InGaTe2, sheet, two layers, turned 180°, Te over In; SevenNet-l3i5+D3(BJ) (machine-learned potential); adhesion energy between the two layers: 0.266 J/m²
LiBaSb (space group P63/mmc); DFT (PBEsol) (remark: without LO-TO splitting); highest optical phonon frequency at Γ: 334 cm⁻¹
iron chromium oxide (Fe3Cr3O8) (space group Pmma); r²SCAN+U; site magnetic moment (max.): 4.00 μB; saturation magnetic polarisation Js: 0.47 T; ferromagnetic stabilization energy relative to the lowest competing magnetic order: -55 meV per magnetic atom
barium molybdenum sulfide (BaMo3S3) (space group P63/m); DFT (r2SCAN); formation energy: -1.08 eV atom⁻¹
MoSi4C5 (space group P3m1), neutral V_{Si} defect (site 1 of 4), supercell size: 40 atoms; GFN1-xTB (tight binding) (remark: doubtful: the average over energy may be far from the value at the Fermi level itself, and can even change the other way); DOS within ~0.4 eV of EF: 0.279 states/eV per atom
LiCaBi (space group Pnma); HSE06+D3; formation energy: -1.02 eV atom⁻¹
rock-salt CsF; HSE06@PBE; calculated minimum vertical band gap: 7.688 eV
ordered CdS0.5Te0.5 (space group P3m1), P3m1-type order, 38% pairs of dissimilar atoms; DFT (r2SCAN); formation energy: -0.63 eV atom⁻¹